Within DFT (r2SCAN), Sn2ZnLu (space group P4/nmm) is found to have a formation energy of -0.38 eV per atom.